Computed values

Q: What does r²SCAN give for MnFe₄Ga (No. 2)?
A: The single-crystal elastic constant C44 is 118 GPa, the single-crystal elastic constant C55 is 93.4 GPa, the single-crystal elastic constant C66 is 89.3 GPa, the single-crystal elastic constant C14 is 13.7 GPa, the single-crystal elastic constant C15 is 45.4 GPa and the single-crystal elastic constant C16 is -33.1 GPa.

Task: estimate the r2SCAN+rVV10 result for C₂₀H₂₂Mo₂N₂O₈ (No. 2).
Answer: single-crystal elastic constant C45 3.3 GPa, single-crystal elastic constant C46 -8.9 GPa and single-crystal elastic constant C56 -3.6 GPa

Task: estimate the r²SCAN result for Sr₂GaSn₂ (No. 12).
Answer: single-crystal elastic constant C44 25.2 GPa, single-crystal elastic constant C55 25.1 GPa, single-crystal elastic constant C66 16.5 GPa, single-crystal elastic constant C15 0.2 GPa, single-crystal elastic constant C25 2.9 GPa and single-crystal elastic constant C35 -0.2 GPa

Q: What does r²SCAN give for ordered Hf₂In₀.₅Ga₀.₅N (No. 187)?
A: The single-crystal elastic constant C11 is 305 GPa, the single-crystal elastic constant C12 is 85.2 GPa, the single-crystal elastic constant C13 is 106 GPa, the single-crystal elastic constant C33 is 270 GPa and the single-crystal elastic constant C44 is 113 GPa.

Q: What does r²SCAN give for ilmenite-type MgSnO₃?
A: The single-crystal elastic constant C11 is 307 GPa, the single-crystal elastic constant C12 is 129 GPa, the single-crystal elastic constant C13 is 84.8 GPa, the single-crystal elastic constant C33 is 247 GPa, the single-crystal elastic constant C44 is 76.4 GPa and the single-crystal elastic constant C14 is 10.6 GPa.

Task: estimate the r²SCAN result for Ca₃GaSi₃ (No. 44).
Answer: single-crystal elastic constant C11 144 GPa, single-crystal elastic constant C12 28.3 GPa, single-crystal elastic constant C13 29.0 GPa, single-crystal elastic constant C22 96.7 GPa, single-crystal elastic constant C23 24.3 GPa and single-crystal elastic constant C33 132 GPa

Task: estimate the r²SCAN result for Ca₆Mg₃Al (No. 11).
Answer: single-crystal elastic constant C44 13.4 GPa, single-crystal elastic constant C55 7.6 GPa, single-crystal elastic constant C66 14.8 GPa, single-crystal elastic constant C15 -4.9 GPa, single-crystal elastic constant C25 4.3 GPa and single-crystal elastic constant C35 6.5 GPa

Q: What does r²SCAN give for LaAsO4 (I41/a)?
A: The single-crystal elastic constant C16 is -26.7 GPa.

Q: What does r2SCAN+U give for AgCrF₄ (No. 14)?
A: The single-crystal elastic constant C44 is 59.9 GPa, the single-crystal elastic constant C55 is 16.3 GPa, the single-crystal elastic constant C66 is 37.1 GPa, the single-crystal elastic constant C15 is 14.9 GPa, the single-crystal elastic constant C25 is 11.3 GPa and the single-crystal elastic constant C35 is 18.7 GPa.

Q: What does r2SCAN+rVV10 give for C7H12O2 (P21)?
A: The single-crystal elastic constant C46 is -0.1 GPa.

Task: estimate the r2SCAN+rVV10 result for NbVS₅ (No. 11).
Answer: single-crystal elastic constant C46 -13.6 GPa

Task: estimate the r²SCAN result for Ni2RhB (Cmcm).
Answer: single-crystal elastic constant C11 336 GPa, single-crystal elastic constant C12 224 GPa, single-crystal elastic constant C13 228 GPa, single-crystal elastic constant C22 353 GPa, single-crystal elastic constant C23 189 GPa and single-crystal elastic constant C33 311 GPa

Task: estimate the r²SCAN result for CrGa₂Sb₂ (No. 72).
Answer: single-crystal elastic constant C44 46.5 GPa, single-crystal elastic constant C55 42.7 GPa and single-crystal elastic constant C66 63.1 GPa

Q: What does r2SCAN+rVV10 give for C₆H₉N₅O₄ (No. 2)?
A: The single-crystal elastic constant C45 is 1.4 GPa, the single-crystal elastic constant C46 is -1.3 GPa and the single-crystal elastic constant C56 is -5.3 GPa.

Task: estimate the r²SCAN result for Ba₃CuPtO₆ (No. 15).
Answer: single-crystal elastic constant C46 -5.8 GPa

Q: What does r²SCAN give for RaLu₂F₈ (No. 12)?
A: The single-crystal elastic constant C44 is 41.2 GPa, the single-crystal elastic constant C55 is 46.9 GPa, the single-crystal elastic constant C66 is 23.9 GPa, the single-crystal elastic constant C15 is 0.0 GPa, the single-crystal elastic constant C25 is -16.4 GPa and the single-crystal elastic constant C35 is -15.9 GPa.

Task: estimate the r2SCAN+rVV10 result for C₁₂H₇ClFN₃ (No. 2).
Answer: single-crystal elastic constant C44 6.2 GPa, single-crystal elastic constant C55 7.8 GPa, single-crystal elastic constant C66 6.3 GPa, single-crystal elastic constant C14 2.2 GPa, single-crystal elastic constant C15 4.0 GPa and single-crystal elastic constant C16 4.4 GPa

Task: estimate the r2SCAN+rVV10 result for C₃H₇NS (No. 19).
Answer: single-crystal elastic constant C11 13.6 GPa, single-crystal elastic constant C12 10.3 GPa, single-crystal elastic constant C13 10.1 GPa, single-crystal elastic constant C22 20.8 GPa, single-crystal elastic constant C23 4.8 GPa and single-crystal elastic constant C33 14.5 GPa

Task: estimate the r²SCAN result for CaNi₆As₄ (No. 187).
Answer: single-crystal elastic constant C11 220 GPa, single-crystal elastic constant C12 117 GPa, single-crystal elastic constant C13 104 GPa, single-crystal elastic constant C33 229 GPa and single-crystal elastic constant C44 55.0 GPa

Task: estimate the r²SCAN result for V₂Al₃ (No. 12).
Answer: single-crystal elastic constant C46 -8.4 GPa

Q: What does r2SCAN+rVV10 give for AuPS₂ (No. 6)?
A: The single-crystal elastic constant C46 is -1.8 GPa.

Task: estimate the r²SCAN result for Ba₅(BO₃)₃(CN) (No. 20).
Answer: single-crystal elastic constant C11 125 GPa, single-crystal elastic constant C12 44.9 GPa, single-crystal elastic constant C13 52.5 GPa, single-crystal elastic constant C22 92.8 GPa, single-crystal elastic constant C23 47.0 GPa and single-crystal elastic constant C33 99.8 GPa

Q: What does r²SCAN give for Pd₂Ga₃ (No. 164)?
A: The single-crystal elastic constant C11 is 171 GPa, the single-crystal elastic constant C12 is 82.0 GPa, the single-crystal elastic constant C13 is 85.8 GPa, the single-crystal elastic constant C33 is 232 GPa, the single-crystal elastic constant C44 is 37.6 GPa and the single-crystal elastic constant C14 is -5.2 GPa.

Q: What does r²SCAN give for Ta₂Nb₅Ir (No. 139)?
A: The single-crystal elastic constant C11 is 312 GPa, the single-crystal elastic constant C12 is 175 GPa, the single-crystal elastic constant C13 is 151 GPa, the single-crystal elastic constant C33 is 313 GPa, the single-crystal elastic constant C44 is 74.0 GPa and the single-crystal elastic constant C66 is 98.9 GPa.

Q: What does r²SCAN give for LaAg₄Sn (No. 216) (remark: elastically unstable)?
A: The single-crystal elastic constant C11 is 77.3 GPa, the single-crystal elastic constant C12 is 80.6 GPa and the single-crystal elastic constant C44 is 20.8 GPa.

Task: estimate the r²SCAN result for Ag₄Al₃ (No. 71).
Answer: single-crystal elastic constant C11 144 GPa, single-crystal elastic constant C12 93.3 GPa, single-crystal elastic constant C13 68.2 GPa, single-crystal elastic constant C22 124 GPa, single-crystal elastic constant C23 94.4 GPa and single-crystal elastic constant C33 180 GPa

Task: estimate the r2SCAN+rVV10 result for Ba₁₂Pd₅Pt (No. 12).
Answer: single-crystal elastic constant C11 31.5 GPa, single-crystal elastic constant C12 11.2 GPa, single-crystal elastic constant C13 8.1 GPa, single-crystal elastic constant C22 31.5 GPa, single-crystal elastic constant C23 8.0 GPa and single-crystal elastic constant C33 17.8 GPa

Task: estimate the r²SCAN result for NiAs-type TiS.
Answer: single-crystal elastic constant C11 191 GPa, single-crystal elastic constant C12 113 GPa, single-crystal elastic constant C13 105 GPa, single-crystal elastic constant C33 305 GPa and single-crystal elastic constant C44 165 GPa

Task: estimate the r²SCAN result for KAu(SO₄)₂ (No. 15).
Answer: single-crystal elastic constant C46 -4.4 GPa

Task: estimate the r2SCAN+rVV10 result for sanguite (KCuCl₃).
Answer: single-crystal elastic constant C44 11.0 GPa, single-crystal elastic constant C55 8.9 GPa, single-crystal elastic constant C66 8.8 GPa, single-crystal elastic constant C15 -1.1 GPa, single-crystal elastic constant C25 0.5 GPa and single-crystal elastic constant C35 -5.4 GPa

Q: What does r²SCAN give for BaPdAgSn₂ (No. 129)?
A: The single-crystal elastic constant C11 is 110 GPa, the single-crystal elastic constant C12 is 28.5 GPa, the single-crystal elastic constant C13 is 55.0 GPa, the single-crystal elastic constant C33 is 95.9 GPa, the single-crystal elastic constant C44 is 25.6 GPa and the single-crystal elastic constant C66 is 19.4 GPa.

Q: What does r2SCAN+U give for Mn₂FeSbO₆ (No. 14)?
A: The single-crystal elastic constant C44 is 85.4 GPa, the single-crystal elastic constant C55 is 82.9 GPa, the single-crystal elastic constant C66 is 82.3 GPa, the single-crystal elastic constant C15 is 1.7 GPa, the single-crystal elastic constant C25 is -0.6 GPa and the single-crystal elastic constant C35 is -1.0 GPa.